Computed values

Crystal, Symmetry, System, Theory, Remark, Result
Co5MoTi6, P4/mmm, -, r²SCAN, -, shear modulus 70 GPa; Young's modulus 182 GPa
ScGaN2, R-3m, -, HSE, -, theoretical band gap 2.61 eV
monoclinic hafnia, P2_1/c, complex of yttrium incorporated on the hafnium sublattice and a copper interstitial (Y_{Hf}–Cu_{i}), r²SCAN, -, transition level above valence band (+2/+1) 0.57 eV; transition level above valence band (+1/0) 1.94 eV; transition level above valence band (0/-2) 4.19 eV
ordered HgGe0.5Si0.5P2, I-4, T = 600 K, r²SCAN, -, lattice thermal conductivity within one 100 nm grain (a) 0.82 W/(m K); lattice thermal conductivity within one 100 nm grain (b) 0.82 W/(m K); lattice thermal conductivity within one 100 nm grain (c) 0.72 W/(m K)
ordered Ba0.5Sr0.5PtGa, P-3m1, -, r²SCAN, -, "density of states within about 0.2 eV of the Fermi level 0.580 states/eV per atom; Drude plasma energy (mean over directions) 4.537 eV; Drude plasma energy (in the basal plane) 5.228 eV; Drude plasma energy (along c) 2.662 eV; resistivity times mean free path, ρλ (mean over directions) 16.37 10⁻¹⁶ Ω m²; resistivity times mean free path, ρλ (in the basal plane) 13.08 10⁻¹⁶ Ω m²"
tribarium silicate, I4/mcm, "gap: HSE06, wavelength: 589, thickness: 500", HSE06 (with r2SCAN's spin-orbit coupling added), -, theoretical band gap with spin-orbit coupling 4.99 eV; theoretical excess of the least direct gap over the band gap with spin-orbit coupling 0.03 eV
1L HfSe2/Cu3Au(111), -, -, r2SCAN+rVV10, -, unrelaxed work of separation 0.673 J/m²; spacing 2.619 Å; work function of the contact 5.113 eV; change of vacuum level on adding the sheet -0.311 eV
Bi2CuRuO6, R3, -, SevenNet-l3i5 (machine-learned potential), not the ground state; without LO-TO splitting, top optical phonon 540 cm-1